DFT results

* Li2ScTiB6 (P-6m2): r²SCAN magnetic moment 0.00 μB/formula unit
* LiTaTeO6 (P-31c): r²SCAN magnetic moment 0.00 μB/formula unit
* ScS (P6_3/mmc): GGA-PBE magnetic moment 0.00 μB/formula unit
* ZnMoCl4 (C2/m): r2SCAN+U+rVV10 magnetic moment 4.00 μB/formula unit
* Lu2YScC3 (P222_1): r2SCAN+rVV10 magnetic moment 0.00 μB/formula unit
* SrSnTe2 (Fd-3m): HSEsol magnetic moment 0.00 μB/formula unit
* CsCl-type MnRh: WC (remark: other calculations of this phase find no net moment) magnetic moment 4.07 μB/formula unit
* L21 Co2FeAl: vdW-DF-cx magnetic moment 4.96 μB/formula unit
* Na4SeS (P4/mmm): r2SCAN+rVV10 magnetic moment 0.00 μB/formula unit
* CsNaMoCl6 (P312): GGA-PBEsol (remark: another spin order may be lower) magnetic moment 2.00 μB/formula unit
* Fe4CoIr7 (Cmmm): r²SCAN (remark: not the ground state) magnetic moment 14.36 μB/formula unit
* CrGaAl2 (I4/mmm): vdW-DF-cx magnetic moment 0.00 μB/formula unit
* Zn8Be8Ge15WN32 (P-4): B3LYP (remark: the magnetic order is undecided) magnetic moment 2.00 μB/formula unit
* AuCu3-type TmPt3: vdW-DF-cx (remark: 4f moments left out) magnetic moment 0.00 μB/formula unit
* Ag2ZnGeTe3S (Cm): r2SCAN+rVV10 magnetic moment 0.00 μB/formula unit
* PbCu16Ga16Se16S15 (P2): r2SCANh magnetic moment 0.00 μB/formula unit
* NaCeCdCl6 (P-31c): r2SCAN+U magnetic moment 1.00 μB/formula unit
* KNa2CuO2 (I4mm): r²SCAN magnetic moment 0.00 μB/formula unit
* FeCoB2 (Pmn2_1): GGA-PBE magnetic moment 1.13 μB/formula unit
* Cu3InO6 (Cmmm): DFT-LDA magnetic moment 0.01 μB/formula unit
* PbWO4 (P2/c): HSE magnetic moment 0.00 μB/formula unit
* Zn2VN3 (Cmc2_1): r2SCAN+rVV10 magnetic moment 0.00 μB/formula unit
* Gd3ZrO (P-4m2): GGA-PBEsol magnetic moment 0.00 μB/formula unit
* LiNiPO4 (Pnma): HSE06+D3 (remark: D3 may have made this false; in its own antiferromagnetic order) magnetic moment 0.00 μB/formula unit
* Th3PaC4 (C2/m): GGA-PBEsol magnetic moment 0.00 μB/formula unit
* Co2GeSi (P2_1): r²SCAN magnetic moment 0.00 μB/formula unit
* ZrCdIn2 (I4/mmm): r²SCAN magnetic moment 0.00 μB/formula unit
* VNiPt6 (P4/mmm): r²SCAN magnetic moment 0.00 μB/formula unit
* LiNbO3-type MnSnO3: DFT-LDA magnetic moment 0.00 μB/formula unit
* Fe2Pd3Au (P4/mmm): HSEsol magnetic moment 7.67 μB/formula unit
* Heusler FeCo2Ge: DFT-LDA magnetic moment 5.10 μB/formula unit
* Fe2PtNi9 (P-3m1): GGA-PBE (remark: another spin order may be lower) magnetic moment 11.50 μB/formula unit